Computed values

compound  symmetry  functional  remark  direct absorption onset at α = 1 μm⁻¹ [eV]  calculated excess of the optical onset over the energy gap [eV]  direct absorption onset at α = 10 μm⁻¹ [eV]  direct absorption coefficient at 589 nm [per μm]  ideal solar cell efficiency η (thickness L = 0.5 μm, direct absorption) [%]
MnHgF6  R-3, No. 148  r²SCAN+U shifted to the HSE06 gap  -  4.55  0.19  4.90  0.00  0.0
TlInGa2F8  P-3m1  r²SCAN shifted to the HSE06 gap  -  4.34  0.03  4.57  0.00  0.0
Cs2SrI4  C2/m  r²SCAN+rVV10 shifted to the HSE06 gap  -  4.85  0.37  5.50  0.00  0.0
MgYTlBr6  P-31c, No. 163  r²SCAN+rVV10 shifted to the HSE06 gap  -  4.80  0.32  4.94  0.00  0.0
TlRbI2  R-3m, No. 166  r²SCAN+rVV10 shifted to the HSE06 gap  -  4.05  0.22  4.49  0.00  0.1
CrRbIO6  C2, No. 5  r²SCAN shifted to the HSE06 gap  -  2.97  0.01  4.25  0.00  3.3
Sc2P3N7  P-421m  r²SCAN shifted to the HSE06 gap  -  4.76  0.57  5.00  0.00  0.0
CaSr3S4  Cmmm, No. 65  r²SCAN+rVV10 shifted to the HSE06 gap  -  3.93  0.52  4.11  0.00  0.1
PmAsO4  I41/amd, No. 141  r²SCAN shifted to the HSE06 gap  4f levels left out  6.37  0.29  7.16  0.00  0.0
C9H9NO2  P-1, No. 2  r²SCAN+rVV10 shifted to the HSE06 gap  -  4.13  0.11  4.40  0.00  0.0
Bi3SbO7  C2221, No. 20  r²SCAN shifted to the HSE06 gap  -  3.52  0.43  3.99  0.00  1.1
CoErO3  Pnma, No. 62  r²SCAN+U shifted to the HSE06 gap  4f levels left out  3.32  0.11  3.52  0.00  2.2
Rb4Ce3DyS8  R-3m  r²SCAN+rVV10 shifted to the HSE06 gap  4f levels left out  3.06  0.13  5.39  0.00  3.6
Ba2H2Se  P-3m1  r²SCAN+rVV10 shifted to the HSE06 gap  -  3.30  0.40  3.66  0.00  1.9
TlCs4I5  I4, No. 79  r²SCAN shifted to the HSE06 gap with spin–orbit coupling  -  3.82  0.00  3.84  0.00  0.2
MoFe2Ba3O9  P-3m1, No. 164  r²SCAN+U shifted to the HSE06 gap  -  3.43  0.17  3.65  0.00  1.5
TlRb2SbO4  I-4, No. 82  r²SCAN shifted to the HSE06 gap  -  3.88  0.19  3.90  0.00  0.1
SnMgF4  Cmc21, No. 36  r²SCAN shifted to the HSE06 gap  -  5.84  0.21  5.96  0.00  0.0
TlCu2ICl2  P21/m  r²SCAN+rVV10 shifted to the HSE06 gap  -  3.66  0.35  3.93  0.00  1.0
MnCl2·2H2O  C2/m, No. 12  r²SCAN+U+rVV10 shifted to the HSE06 gap  -  5.80  0.43  5.97  0.00  0.0
AgHgAlF6  P-31c  r²SCAN shifted to the HSE06 gap  -  3.35  0.41  6.44  0.00  1.9
Rb3PmAc2Se6  C2/m  r²SCAN+rVV10 shifted to the HSE06 gap  4f levels left out  3.38  0.30  3.53  0.00  1.7
SmKF4  Pnma, No. 62  r²SCAN shifted to the HSE06 gap  4f levels left out  9.64  0.10  10.22  0.00  0.0
C6H16Cl4N2Pb  P21/c, No. 14  r²SCAN+rVV10 shifted to the HSE06 gap  -  3.87  0.00  4.72  0.00  0.1